Computed values

Sc4FeSe (Pnma)
functional: r2SCAN meta-GGA
scandium 3d occupation number per atom: 1.9
mean energy of the filled scandium 3d states measured from the Fermi level: -1.54 eV
iron 3d occupation number per atom: 6.8
mean energy of the filled iron 3d states measured from the Fermi level: -2.27 eV
selenium 4p occupation number per atom: 4.8
mean energy of the filled selenium 4p states measured from the Fermi level: -5.02 eV

orthorhombic RuMnCrSi (Imm2, no. 44)
functional: r2SCAN meta-GGA
silicon 3p occupation number per atom: 3.0
mean energy of the filled silicon 3p states measured from the Fermi level: -4.52 eV

rhombohedral In₄AgPd₂Rh (R3̄m, no. 166)
functional: r2SCAN meta-GGA
rhodium 4d occupation number per atom: 8.6
mean energy of the filled rhodium 4d states measured from the Fermi level: -2.31 eV
palladium 4d occupation number per atom: 9.4
mean energy of the filled palladium 4d states measured from the Fermi level: -3.39 eV
silver 4d occupation number per atom: 9.8
mean energy of the filled silver 4d states measured from the Fermi level: -5.76 eV

YSc4Rh5 (P4/mmm)
functional: r2SCAN meta-GGA
yttrium 4d occupation number per atom: 2.1
mean energy of the filled yttrium 4d states measured from the Fermi level: -2.68 eV
scandium 3d occupation number per atom: 1.8
mean energy of the filled scandium 3d states measured from the Fermi level: -2.69 eV
rhodium 4d occupation number per atom: 8.4
mean energy of the filled rhodium 4d states measured from the Fermi level: -2.84 eV

monoclinic NbTa₂Te₆ (C2/m, no. 12)
functional: r²SCAN+rVV10
tellurium 5p occupation number per atom: 4.2
mean energy of the filled tellurium 5p states measured from the Fermi level: -3.00 eV

K3Pa3PuSe8 (R-3m)
functional: r²SCAN+rVV10
plutonium 5f occupation number per atom: 5.5
mean energy of the filled plutonium 5f states measured from the Fermi level: -0.93 eV
selenium 4p occupation number per atom: 4.6
mean energy of the filled selenium 4p states measured from the Fermi level: -3.57 eV

triclinic C₈H₂₀F₆N₄O₆PRh₂ (P1̄, no. 2)
functional: r²SCAN+rVV10
carbon 2p occupation number per atom: 2.5
DOS-weighted average of E − E_VBM over occupied C 2p states: -5.71 eV
phosphorus 3p occupation number per atom: 0.8
DOS-weighted average of E − E_VBM over occupied P 3p states: -9.15 eV
oxygen 2p occupation number per atom: 4.8
DOS-weighted average of E − E_VBM over occupied O 2p states: -4.97 eV

orthorhombic Ga₃Co₂Y (Cmcm, no. 63)
functional: r2SCAN meta-GGA
yttrium 4d occupation number per atom: 2.1
mean energy of the filled yttrium 4d states measured from the Fermi level: -2.47 eV
cobalt 3d occupation number per atom: 7.9
mean energy of the filled cobalt 3d states measured from the Fermi level: -1.79 eV
gallium 4s occupation number per atom: 1.1
mean energy of the filled gallium 4s states measured from the Fermi level: -7.03 eV

tetragonal Zn₆AuTi (P4/mmm, no. 123)
functional: r2SCAN meta-GGA
titanium 3d occupation number per atom: 3.6
mean energy of the filled titanium 3d states measured from the Fermi level: -1.56 eV
gold 5d occupation number per atom: 9.8
mean energy of the filled gold 5d states measured from the Fermi level: -5.66 eV
zinc 3d occupation number per atom: 10
mean energy of the filled zinc 3d states measured from the Fermi level: -7.88 eV

Sr4CrTa3O12 (Im-3m)
functional: r²SCAN+U
chromium 3d occupation number per atom: 4.2
mean energy of the filled chromium 3d states measured from the Fermi level: -4.80 eV
tantalum 5d occupation number per atom: 2.7
mean energy of the filled tantalum 5d states measured from the Fermi level: -6.80 eV
oxygen 2p occupation number per atom: 5.1
mean energy of the filled oxygen 2p states measured from the Fermi level: -6.46 eV

orthorhombic CuMgCa (Cmcm, no. 63)
functional: r2SCAN meta-GGA
copper 3d occupation number per atom: 9.9
mean energy of the filled copper 3d states measured from the Fermi level: -2.95 eV

orthorhombic IrRhV₂ (Amm2, no. 38)
functional: r2SCAN meta-GGA
vanadium 3d occupation number per atom: 3.9
mean energy of the filled vanadium 3d states measured from the Fermi level: -2.16 eV
rhodium 4d occupation number per atom: 8.2
mean energy of the filled rhodium 4d states measured from the Fermi level: -3.36 eV
iridium 5d occupation number per atom: 7.9
mean energy of the filled iridium 5d states measured from the Fermi level: -3.72 eV

cubic Ni₂₀Fe₃B₆ (Fm3̄m, no. 225)
functional: r2SCAN meta-GGA
iron 3d occupation number per atom: 6.5
mean energy of the filled iron 3d states measured from the Fermi level: -3.84 eV
nickel 3d occupation number per atom: 8.8
mean energy of the filled nickel 3d states measured from the Fermi level: -2.29 eV
boron 2p occupation number per atom: 2.8
mean energy of the filled boron 2p states measured from the Fermi level: -4.92 eV

lithiophorite (LiMn₃Al₂O₁₂H₆)
functional: r²SCAN+U+rVV10
hydrogen 1s occupation number per atom: 0.3
DOS-weighted average of E − E_VBM over occupied H 1s states: -6.97 eV

C13H14ClN (P21)
functional: r²SCAN+rVV10
chlorine 3p occupation number per atom: 5.7
DOS-weighted average of E − E_VBM over occupied Cl 3p states: -1.86 eV

Cs2CdGeS4 (Fddd)
functional: r²SCAN+rVV10
germanium 4p occupation number per atom: 2.2
sulfur 3p occupation number per atom: 4.9
DOS-weighted average of E − E_VBM over occupied S 3p states: -1.61 eV